formula & symmetry & system & theory & remark & thermoelectric power at 900 K and a carrier density of 1e+18 cm⁻³ [μV K⁻¹] & thermoelectric power at 900 K and a carrier density of 1e+19 cm⁻³ [μV K⁻¹] & thermoelectric power at 900 K and a carrier density of 1e+20 cm⁻³ [μV K⁻¹] & thermoelectric power at 900 K and a carrier density of 1e+21 cm⁻³ [μV K⁻¹] \\
\hline
ScBi3O7 & C222_1, orthorhombic & CB electrons & r²SCAN with spin–orbit coupling & The undoped crystal's own electrons and holes change the coefficient by 10 μV/K or more up to 10²⁰ per cm³ at 300 K, up to 10²¹ at 600 K and up to 10²¹ at 900 K, and the second set's often at heavier doping and lower temperature too. Those values hang on the overlap, and on giving electrons and holes the same relaxation time. r2SCAN can close a real gap. HSE06 gives these bands a gap of 0.12 eV & -18 & -19 & -28 & -62 \\